DFT results

DFT (r2SCAN) gives Co3Sb4Sr2 [No. 115] a volume of the unit cell of 208.2 Å³ and a number of atoms in the cell of 9.